## triclinic C10H7Br2NO2 (P-1, No. 2)
r²SCAN+rVV10 results
elastic constant (C24): -2.1 GPa
elastic constant (C25): 0.2 GPa
elastic constant (C26): -0.3 GPa
elastic constant (C34): 4.3 GPa
elastic constant (C35): 0.4 GPa
elastic constant (C36): 0.8 GPa

## tetragonal intermetallic Y2RhPd (P4/mmm, No. 123)
DFT-r2SCAN results
elastic constant (C11): 127 GPa
elastic constant (C12): 109 GPa
elastic constant (C13): 81.9 GPa
elastic constant (C33): 153 GPa
elastic constant (C44): 34.0 GPa
elastic constant (C66): 30.0 GPa

## orthorhombic Ca1 Ge2 In3 La2 Pd1 (Amm2, No. 38)
DFT-r2SCAN results
elastic constant (C44): 29.7 GPa
elastic constant (C55): 55.4 GPa
elastic constant (C66): 51.7 GPa

## rhombohedral thallium rhodium oxide Tl3RhO6 (R-3, No. 148)
DFT-r2SCAN results
elastic constant (C15): 10.3 GPa

## Pt8GeSi2 (C2/m)
DFT-r2SCAN results
elastic constant (C46): -35.6 GPa

## rhombohedral manganese indium tin oxide MnIn2SnO6 (R-3, No. 148)
r²SCAN+U results
elastic constant (C11): 294 GPa
elastic constant (C12): 122 GPa
elastic constant (C13): 55.6 GPa
elastic constant (C33): 121 GPa
elastic constant (C44): 34.4 GPa
elastic constant (C14): 2.8 GPa

## orthorhombic calcium copper silicide Ca2CuSi3 (Fmmm, No. 69)
DFT-r2SCAN results
elastic constant (C44): 40.9 GPa
elastic constant (C55): 79.9 GPa
elastic constant (C66): 40.5 GPa

## KNp(SO4)2 (P-1)
DFT-r2SCAN results
elastic constant (C11): 80.6 GPa
elastic constant (C12): 30.6 GPa
elastic constant (C13): 48.3 GPa
elastic constant (C22): 103 GPa
elastic constant (C23): 33.0 GPa
elastic constant (C33): 82.3 GPa

## hexagonal intermetallic Ho2In (P6_3/mmc, No. 194)
DFT-r2SCAN results
elastic constant (C11): 102 GPa
elastic constant (C12): 60.6 GPa
elastic constant (C13): 25.5 GPa
elastic constant (C33): 110 GPa
elastic constant (C44): 38.2 GPa

## FeCo7 (Fm-3m)
DFT-r2SCAN results
elastic constant (C11): 263 GPa
elastic constant (C12): 177 GPa
elastic constant (C44): 151 GPa

## orthorhombic intermetallic Mg8NiIn2 (Immm, No. 71)
DFT-r2SCAN results
elastic constant (C11): 89.6 GPa
elastic constant (C12): 35.3 GPa
elastic constant (C13): 22.0 GPa
elastic constant (C22): 67.8 GPa
elastic constant (C23): 37.2 GPa
elastic constant (C33): 78.9 GPa

## Fe3B7O14 (Cc)
r²SCAN+U results
elastic constant (C11): 324 GPa
elastic constant (C12): 102 GPa
elastic constant (C13): 62.8 GPa
elastic constant (C22): 324 GPa
elastic constant (C23): 67.8 GPa
elastic constant (C33): 219 GPa

## orthorhombic calcium magnesium antimonide Ca2MgSb2 (Cmc2_1, No. 36)
r²SCAN+rVV10 and r²SCAN results
elastic constant (C11): 96.2 GPa
elastic constant (C12): 32.3 GPa
elastic constant (C13): 27.3 GPa
elastic constant (C22): 71.6 GPa
elastic constant (C23): 23.3 GPa
elastic constant (C33): 32.2 GPa

## triclinic zinc iron tin oxide ZnFeSn2O6 (P1, No. 1)
r²SCAN+U results
elastic constant (C44): 31.8 GPa
elastic constant (C55): 35.4 GPa
elastic constant (C66): 78.8 GPa
elastic constant (C14): -2.5 GPa
elastic constant (C15): -4.6 GPa
elastic constant (C16): 2.2 GPa

## Ba5Re3O15Br (P63cm)
DFT-r2SCAN results
elastic constant (C11): 94.1 GPa
elastic constant (C12): 40.4 GPa
elastic constant (C13): 41.7 GPa
elastic constant (C33): 89.5 GPa
elastic constant (C44): 22.9 GPa

## orthorhombic yttrium tin arsenide Y2SnAs (Cmcm, No. 63)
r²SCAN+rVV10 results
elastic constant (C11): 126 GPa
elastic constant (C12): 36.5 GPa
elastic constant (C13): 68.7 GPa
elastic constant (C22): 169 GPa
elastic constant (C23): 23.7 GPa
elastic constant (C33): 131 GPa

## tetragonal calcium molybdenum nickel phosphide Ca2MoNi3P4 (P-4m2, No. 115)
DFT-r2SCAN results
elastic constant (C11): 205 GPa
elastic constant (C12): 89.5 GPa
elastic constant (C13): 88.1 GPa
elastic constant (C33): 212 GPa
elastic constant (C44): 71.2 GPa
elastic constant (C66): 66.1 GPa

## monoclinic C6H6CuIN2O (P2_1/c, No. 14)
r²SCAN+rVV10 results
elastic constant (C44): 5.8 GPa
elastic constant (C55): 11.1 GPa
elastic constant (C66): 5.8 GPa
elastic constant (C15): 6.1 GPa
elastic constant (C25): 1.0 GPa
elastic constant (C35): 8.1 GPa

## orthorhombic niobium molybdenum oxide NbMoO4 (Cmmm, No. 65)
r²SCAN+U results
elastic constant (C11): 488 GPa
elastic constant (C12): 25.3 GPa
elastic constant (C13): 209 GPa
elastic constant (C22): 406 GPa
elastic constant (C23): 122 GPa
elastic constant (C33): 428 GPa

## CuMn2V3(PO4)6 (P1)
r²SCAN+U results
elastic constant (C44): 54.4 GPa
elastic constant (C55): 52.9 GPa
elastic constant (C66): 56.1 GPa
elastic constant (C14): -7.2 GPa
elastic constant (C15): -9.8 GPa
elastic constant (C16): -6.3 GPa

## monoclinic intermetallic PtAg5 (Cm, No. 8)
DFT-r2SCAN results
elastic constant (C46): 2.0 GPa

## orthorhombic calcium yttrium palladium silicide CaYPd2Si4 (Amm2, No. 38)
DFT-r2SCAN results
elastic constant (C11): 172 GPa
elastic constant (C12): 62.1 GPa
elastic constant (C13): 110 GPa
elastic constant (C22): 145 GPa
elastic constant (C23): 84.5 GPa
elastic constant (C33): 169 GPa

## SrAg2MnV2O8 (C2/c)
r²SCAN+U results
elastic constant (C46): 4.5 GPa

## Sr2NBr (R-3m)
DFT-r2SCAN results
elastic constant (C11): 96.3 GPa
elastic constant (C12): 30.8 GPa
elastic constant (C13): 26.6 GPa
elastic constant (C33): 91.3 GPa
elastic constant (C44): 28.8 GPa
elastic constant (C14): 6.5 GPa